{"formula": "Na2GaBO4", "sg": "I-4", "xc": "DFT (PBEsol)", "softest optical mode frequency at q = 0 (negative if unstable) [1/cm]": 121.3, "mean high-frequency relative permittivity": 3.005, "static refractive index n(0) averaged over directions": 1.733, "optical anisotropy Δn (n_e − n_o)": 0.010}